* Na2SO4 (Cmcm): r2SCAN shifted to the HSE06 gap direct absorption edge (α = 1 μm⁻¹) 8.56 eV, computed E<sub>onset</sub> − E<sub>g</sub> 1.46 eV, direct absorption edge (α = 10 μm⁻¹) 9.31 eV, direct absorption coefficient at 589 nm 0.00 per μm, maximum theoretical PV efficiency for a 0.5-micrometer-thick absorber (direct absorption only) 0.0 %
* C<sub>15</sub>H<sub>12</sub>BrFN<sub>2</sub>O<sub>4</sub> (P1): r2SCAN+rVV10 shifted to the HSE06 gap direct absorption edge (α = 1 μm⁻¹) 3.99 eV, computed E<sub>onset</sub> − E<sub>g</sub> 0.08 eV, direct absorption edge (α = 10 μm⁻¹) 5.39 eV, direct absorption coefficient at 589 nm 0.00 per μm, maximum theoretical PV efficiency for a 0.5-micrometer-thick absorber (direct absorption only) 0.0 %
* KLi3GeO4 (P-1): r2SCAN shifted to the HSE06 gap direct absorption edge (α = 1 μm⁻¹) 6.21 eV, computed E<sub>onset</sub> − E<sub>g</sub> 0.22 eV, direct absorption edge (α = 10 μm⁻¹) 6.65 eV, direct absorption coefficient at 589 nm 0.00 per μm, maximum theoretical PV efficiency for a 0.5-micrometer-thick absorber (direct absorption only) 0.0 %
* Rb<sub>2</sub>NaNbOF<sub>5</sub> (I4mm): r2SCAN shifted to the HSE06 gap direct absorption edge (α = 1 μm⁻¹) 3.71 eV, computed E<sub>onset</sub> − E<sub>g</sub> 0.46 eV, direct absorption edge (α = 10 μm⁻¹) 7.69 eV, direct absorption coefficient at 589 nm 0.00 per μm, maximum theoretical PV efficiency for a 0.5-micrometer-thick absorber (direct absorption only) 0.4 %
* K2LiSbS4 (I-42m): r2SCAN+rVV10 shifted to the HSE06 gap direct absorption edge (α = 1 μm⁻¹) 3.64 eV, computed E<sub>onset</sub> − E<sub>g</sub> 0.14 eV, direct absorption edge (α = 10 μm⁻¹) 3.82 eV, direct absorption coefficient at 589 nm 0.00 per μm, maximum theoretical PV efficiency for a 0.5-micrometer-thick absorber (direct absorption only) 0.8 %
* C<sub>11</sub>H<sub>14</sub>ClNOS (P2<sub>1</sub>): r2SCAN+rVV10 shifted to the HSE06 gap direct absorption edge (α = 1 μm⁻¹) 3.61 eV, computed E<sub>onset</sub> − E<sub>g</sub> 0.11 eV, direct absorption edge (α = 10 μm⁻¹) 3.65 eV, direct absorption coefficient at 589 nm 0.00 per μm, maximum theoretical PV efficiency for a 0.5-micrometer-thick absorber (direct absorption only) 0.8 %
* RbK₂UBr₆ (R3): r2SCAN+U shifted to the HSE06 gap direct absorption edge (α = 1 μm⁻¹) 3.15 eV, computed E<sub>onset</sub> − E<sub>g</sub> 0.05 eV, direct absorption edge (α = 10 μm⁻¹) 3.41 eV, direct absorption coefficient at 589 nm 0.00 per μm, maximum theoretical PV efficiency for a 0.5-micrometer-thick absorber (direct absorption only) 1.8 %
* M-niobium pentoxide (I4/mmm): r2SCAN shifted to the HSE06 gap direct absorption edge (α = 1 μm⁻¹) 4.12 eV, computed E<sub>onset</sub> − E<sub>g</sub> 1.26 eV, direct absorption edge (α = 10 μm⁻¹) 4.49 eV, direct absorption coefficient at 589 nm 0.00 per μm, maximum theoretical PV efficiency for a 0.5-micrometer-thick absorber (direct absorption only) 0.2 %
* Rb<sub>2</sub>PaI<sub>5</sub>Cl (I4mm): r2SCAN+rVV10 shifted to the HSE06 gap direct absorption edge (α = 1 μm⁻¹) 4.21 eV, computed E<sub>onset</sub> − E<sub>g</sub> 0.97 eV, direct absorption edge (α = 10 μm⁻¹) 5.19 eV, direct absorption coefficient at 589 nm 0.00 per μm, maximum theoretical PV efficiency for a 0.5-micrometer-thick absorber (direct absorption only) 0.1 %
* Rb3K3HgBr8 (R-3m): r2SCAN+rVV10 shifted to the HSE06 gap direct absorption edge (α = 1 μm⁻¹) 3.85 eV, computed E<sub>onset</sub> − E<sub>g</sub> 0.44 eV, direct absorption edge (α = 10 μm⁻¹) 4.26 eV, direct absorption coefficient at 589 nm 0.00 per μm, maximum theoretical PV efficiency for a 0.5-micrometer-thick absorber (direct absorption only) 0.2 %
* Cs3Cr2Br9 (P63/mmc): r2SCAN+U+rVV10 shifted to the HSE06 gap direct absorption edge (α = 1 μm⁻¹) 3.15 eV, computed E<sub>onset</sub> − E<sub>g</sub> 0.19 eV, direct absorption edge (α = 10 μm⁻¹) 3.32 eV, direct absorption coefficient at 589 nm 0.00 per μm, maximum theoretical PV efficiency for a 0.5-micrometer-thick absorber (direct absorption only) 3.0 %
* C<sub>12</sub>H<sub>14</sub>Br<sub>2</sub>N<sub>2</sub>PdS (P-1): r2SCAN+rVV10 shifted to the HSE06 gap direct absorption edge (α = 1 μm⁻¹) 3.75 eV, computed E<sub>onset</sub> − E<sub>g</sub> 0.11 eV, direct absorption coefficient at 589 nm 0.00 per μm, maximum theoretical PV efficiency for a 0.5-micrometer-thick absorber (direct absorption only) 0.4 %
* mercury technetium fluoride Hg<sub>2</sub>TcF<sub>6</sub> (P-1): r2SCAN shifted to the HSE06 gap direct absorption edge (α = 1 μm⁻¹) 3.23 eV, computed E<sub>onset</sub> − E<sub>g</sub> 0.34 eV, direct absorption edge (α = 10 μm⁻¹) 3.93 eV, direct absorption coefficient at 589 nm 0.00 per μm, maximum theoretical PV efficiency for a 0.5-micrometer-thick absorber (direct absorption only) 2.3 %
* C<sub>12</sub>H<sub>16</sub>N<sub>2</sub>O<sub>4</sub>S<sub>2</sub> (P2<sub>1</sub>): r2SCAN+rVV10 shifted to the HSE06 gap direct absorption edge (α = 1 μm⁻¹) 3.65 eV, computed E<sub>onset</sub> − E<sub>g</sub> 0.04 eV, direct absorption edge (α = 10 μm⁻¹) 4.21 eV, direct absorption coefficient at 589 nm 0.00 per μm, maximum theoretical PV efficiency for a 0.5-micrometer-thick absorber (direct absorption only) 0.6 %
* lithium magnesium vanadium fluoride LiMgVF<sub>6</sub> (P4<sub>2</sub>nm): r2SCAN+U shifted to the HSE06 gap direct absorption edge (α = 1 μm⁻¹) 6.25 eV, computed E<sub>onset</sub> − E<sub>g</sub> 2.56 eV, direct absorption edge (α = 10 μm⁻¹) 7.28 eV, direct absorption coefficient at 589 nm 0.00 per μm, maximum theoretical PV efficiency for a 0.5-micrometer-thick absorber (direct absorption only) 0.1 %
* ordered Mg<sub>0.5</sub>Cd<sub>0.5</sub>NpO<sub>4</sub> (Cmmm): r2SCAN shifted to the HSE06 gap direct absorption edge (α = 1 μm⁻¹) 4.07 eV, computed E<sub>onset</sub> − E<sub>g</sub> 0.88 eV, direct absorption edge (α = 10 μm⁻¹) 4.28 eV, direct absorption coefficient at 589 nm 0.00 per μm, maximum theoretical PV efficiency for a 0.5-micrometer-thick absorber (direct absorption only) 0.5 %
* manganese hydrazinium sulfate (P-1): r2SCAN+U+rVV10 shifted to the HSE06 gap direct absorption edge (α = 1 μm⁻¹) 6.68 eV, computed E<sub>onset</sub> − E<sub>g</sub> 0.94 eV, direct absorption edge (α = 10 μm⁻¹) 7.74 eV, direct absorption coefficient at 589 nm 0.00 per μm, maximum theoretical PV efficiency for a 0.5-micrometer-thick absorber (direct absorption only) 0.0 %
* lithium thallium aluminum bromide LiTlAl<sub>2</sub>Br<sub>8</sub> (P-3): r2SCAN+rVV10 shifted to the HSE06 gap direct absorption edge (α = 1 μm⁻¹) 5.60 eV, computed E<sub>onset</sub> − E<sub>g</sub> 0.08 eV, direct absorption edge (α = 10 μm⁻¹) 5.65 eV, direct absorption coefficient at 589 nm 0.00 per μm, maximum theoretical PV efficiency for a 0.5-micrometer-thick absorber (direct absorption only) 0.0 %
* cesium silver gallium fluoride Cs<sub>2</sub>AgGa<sub>3</sub>F<sub>12</sub> (R-3m): r2SCAN shifted to the HSE06 gap direct absorption edge (α = 1 μm⁻¹) 6.12 eV, computed E<sub>onset</sub> − E<sub>g</sub> 1.26 eV, direct absorption edge (α = 10 μm⁻¹) 8.33 eV, direct absorption coefficient at 589 nm 0.00 per μm, maximum theoretical PV efficiency for a 0.5-micrometer-thick absorber (direct absorption only) 0.0 %
* K<sub>3</sub>PuO<sub>4</sub>(OH)<sub>2</sub>·2H<sub>2</sub>O (P2<sub>1</sub>/c): r2SCAN shifted to the HSE06 gap direct absorption edge (α = 1 μm⁻¹) 4.22 eV, computed E<sub>onset</sub> − E<sub>g</sub> 0.53 eV, direct absorption edge (α = 10 μm⁻¹) 4.28 eV, direct absorption coefficient at 589 nm 0.00 per μm, maximum theoretical PV efficiency for a 0.5-micrometer-thick absorber (direct absorption only) 0.0 %
* CeIClF (R3m): r2SCAN+rVV10 shifted to the HSE06 gap direct absorption edge (α = 1 μm⁻¹) 4.04 eV, computed E<sub>onset</sub> − E<sub>g</sub> 0.02 eV, direct absorption edge (α = 10 μm⁻¹) 5.91 eV, direct absorption coefficient at 589 nm 0.00 per μm, maximum theoretical PV efficiency for a 0.5-micrometer-thick absorber (direct absorption only) 0.0 %
* Dy1 K2 O8 Rb1 V2 (P3̄m1, No. 164): r2SCAN shifted to the HSE06 gap (remark: 4f levels left out) direct absorption edge (α = 1 μm⁻¹) 5.11 eV, computed E<sub>onset</sub> − E<sub>g</sub> 0.13 eV, direct absorption edge (α = 10 μm⁻¹) 5.39 eV, direct absorption coefficient at 589 nm 0.00 per μm, maximum theoretical PV efficiency for a 0.5-micrometer-thick absorber (direct absorption only) 0.0 %
* Rb<sub>2</sub>HfBr<sub>4</sub>F<sub>2</sub> (C2/m): r2SCAN+rVV10 shifted to the HSE06 gap direct absorption edge (α = 1 μm⁻¹) 4.83 eV, computed E<sub>onset</sub> − E<sub>g</sub> 0.40 eV, direct absorption edge (α = 10 μm⁻¹) 4.96 eV, direct absorption coefficient at 589 nm 0.00 per μm, maximum theoretical PV efficiency for a 0.5-micrometer-thick absorber (direct absorption only) 0.0 %
* KLi<sub>6</sub>SbO<sub>6</sub> (R-3m): r2SCAN shifted to the HSE06 gap direct absorption edge (α = 1 μm⁻¹) 5.73 eV, computed E<sub>onset</sub> − E<sub>g</sub> 0.53 eV, direct absorption edge (α = 10 μm⁻¹) 6.26 eV, direct absorption coefficient at 589 nm 0.00 per μm, maximum theoretical PV efficiency for a 0.5-micrometer-thick absorber (direct absorption only) 0.0 %
* Cs2RbSr2Br7 (I4/mmm): r2SCAN+rVV10 shifted to the HSE06 gap direct absorption edge (α = 1 μm⁻¹) 5.48 eV, computed E<sub>onset</sub> − E<sub>g</sub> 0.20 eV, direct absorption edge (α = 10 μm⁻¹) 6.46 eV, direct absorption coefficient at 589 nm 0.00 per μm, maximum theoretical PV efficiency for a 0.5-micrometer-thick absorber (direct absorption only) 0.0 %
* KHSiO3 (Cmce): r2SCAN shifted to the HSE06 gap direct absorption edge (α = 1 μm⁻¹) 7.24 eV, computed E<sub>onset</sub> − E<sub>g</sub> 0.61 eV, direct absorption edge (α = 10 μm⁻¹) 8.41 eV, direct absorption coefficient at 589 nm 0.00 per μm, maximum theoretical PV efficiency for a 0.5-micrometer-thick absorber (direct absorption only) 0.0 %
* Gd<sub>2</sub>Cu(SO<sub>4</sub>)<sub>2</sub>(TeO<sub>3</sub>)<sub>2</sub> (P-1): r2SCAN shifted to the HSE06 gap direct absorption edge (α = 1 μm⁻¹) 4.68 eV, computed E<sub>onset</sub> − E<sub>g</sub> 0.31 eV, direct absorption edge (α = 10 μm⁻¹) 6.50 eV, direct absorption coefficient at 589 nm 0.00 per μm, maximum theoretical PV efficiency for a 0.5-micrometer-thick absorber (direct absorption only) 0.0 %
* LiMoO<sub>2</sub>(PO<sub>4</sub>) (P2<sub>1</sub>/c): r2SCAN shifted to the HSE06 gap direct absorption edge (α = 1 μm⁻¹) 4.44 eV, computed E<sub>onset</sub> − E<sub>g</sub> 0.11 eV, direct absorption edge (α = 10 μm⁻¹) 4.94 eV, direct absorption coefficient at 589 nm 0.00 per μm, maximum theoretical PV efficiency for a 0.5-micrometer-thick absorber (direct absorption only) 0.0 %
* Sr(SH)Br (P6<sub>3</sub>mc): r2SCAN+rVV10 shifted to the HSE06 gap direct absorption edge (α = 1 μm⁻¹) 5.20 eV, computed E<sub>onset</sub> − E<sub>g</sub> 0.27 eV, direct absorption edge (α = 10 μm⁻¹) 6.12 eV, direct absorption coefficient at 589 nm 0.00 per μm, maximum theoretical PV efficiency for a 0.5-micrometer-thick absorber (direct absorption only) 0.0 %
* RbH<sub>2</sub>PO<sub>3</sub>S (Cm): r2SCAN shifted to the HSE06 gap direct absorption edge (α = 1 μm⁻¹) 6.03 eV, computed E<sub>onset</sub> − E<sub>g</sub> 0.11 eV, direct absorption edge (α = 10 μm⁻¹) 6.94 eV, direct absorption coefficient at 589 nm 0.00 per μm, maximum theoretical PV efficiency for a 0.5-micrometer-thick absorber (direct absorption only) 0.0 %
* C<sub>8</sub>H<sub>15</sub>N<sub>3</sub>O<sub>3</sub>S (P-1): r2SCAN+rVV10 shifted to the HSE06 gap direct absorption edge (α = 1 μm⁻¹) 4.26 eV, computed E<sub>onset</sub> − E<sub>g</sub> 0.04 eV, direct absorption edge (α = 10 μm⁻¹) 4.90 eV, direct absorption coefficient at 589 nm 0.00 per μm, maximum theoretical PV efficiency for a 0.5-micrometer-thick absorber (direct absorption only) 0.0 %
* potassium lanthanum tetraphosphate (P2<sub>1</sub>): r2SCAN shifted to the HSE06 gap direct absorption edge (α = 1 μm⁻¹) 7.47 eV, computed E<sub>onset</sub> − E<sub>g</sub> 0.06 eV, direct absorption edge (α = 10 μm⁻¹) 8.31 eV, direct absorption coefficient at 589 nm 0.00 per μm, maximum theoretical PV efficiency for a 0.5-micrometer-thick absorber (direct absorption only) 0.0 %